Computed values

When Tl2AlF5 (Cmcm) is calculated with r²SCAN, the bulk modulus is 29.5 GPa. We ran r2SCAN+DMFT at 600 K with a fixed double counting, paramagnetic, with an assumed rate for phonons on Er3Fe4Ge4 (Immm) and found that its ρ_DMFT(600 K) is 203 μΩ-cm. We ran LDA on ScAlGa2Nb4O16 (P1) (remark: doubtful: it includes the strain energy of another functional's geometry) and found that its enthalpy of formation is -3.06 eV/atom. When trigonal SrZn2As2(0001)/cubic PbS(111) is calculated with r2SCAN+rVV10, the work of separation (WoS) is 0.57 J/m2, the shortest nearest-neighbor distance across the interface is 2.42 angstrom and the potential step due to the interface dipole is 0.54 eV. We ran PBEsol on Mg2NiCu (P4/mmm) and found that its incompressibility is 86 GPa. We ran r²SCAN on AuGaO2 (P63/mmc) and found that its me* (∥ ab) is 0.52 m_e and its c-axis electron effective mass is 0.28 m_e. When Ca2PtIn6 (P-3m1) is calculated with r²SCAN, the electronic density of states N(EF) with SO coupling is 0.43 per eV per atom. When InGa3S4 (R3m) is calculated with HSE06+D3(BJ), the computed largest Eg near the Fermi energy is 2.158 eV and the computed HOMO-LUMO gap is 2.158 eV.